Formula	Space group	Functional	States at the Fermi level [per eV per atom]
RhPt2Zn8	Immm, #71	DFT-r2SCAN	0.32
La6CoIr2Pt	R3, #146	DFT-r2SCAN	0.67
Sc3GaO	Cmcm, #63	DFT-r2SCAN	0.63
La3AuN	Pnma	r²SCAN+rVV10	0.56
Cu2Au3Ge	P4/mmm, #123	DFT-r2SCAN	0.27
SrCa2LaTe4	P2/m, #10	r²SCAN+rVV10	0.30
Ba3Zn4Ga4	Immm, #71	DFT-r2SCAN	0.67
V4Mn2Fe3	P-3m1, #164	DFT-r2SCAN	0.46
CaLaPdGa	F-43m, #216	DFT-r2SCAN	0.74
La2CoCuGe4	Amm2, #38	DFT-r2SCAN	0.42
Sr3Pd3Sn	Cmcm	DFT-r2SCAN	0.50
In8GaBi2	Immm	DFT-r2SCAN	0.42
YMgPd5Si2	P4/mmm	DFT-r2SCAN	0.18
La2CoAu	Amm2, #38	DFT-r2SCAN	0.63
Zr4ZnSn	P4/mcc, #124	DFT-r2SCAN	0.97
URuB4	Cmmm, #65	DFT-r2SCAN	0.51
Ag6Au5	C2/m, #12	DFT-r2SCAN	0.26
Ti6AuSn	Pm-3	DFT-r2SCAN	0.61
Sc4C2AsS	P-6m2, #187	DFT-r2SCAN	0.12
Hf3Ni2Pt2As4	Pm, #6	DFT-r2SCAN	0.23
KBaAu2H6	C2/c, #15	DFT-r2SCAN	0.25
Mg4Ir7Si6	Im-3m, #229	DFT-r2SCAN	0.43
Ni3Rh2	I4/mmm, #139	DFT-r2SCAN	0.91
MgHf3Zr4N8	R-3m, #166	DFT-r2SCAN	0.27
Sr2ScZrO6	C2/m	DFT-r2SCAN	0.62
NaCePu2S4	P2/m, #10	DFT-r2SCAN	0.45
MgNi2Al9	I41/amd, #141	DFT-r2SCAN	0.25
BiNiTe	Pmn21, #31	DFT-r2SCAN	0.61
Sc6NiRu	I4/mmm, #139	DFT-r2SCAN	0.68
HfTiSb	P4/nmm	DFT-r2SCAN	0.60
LuPd3	Pm-3m, #221	DFT-r2SCAN	0.50
ScNbCoRu	P4mm	DFT-r2SCAN	0.66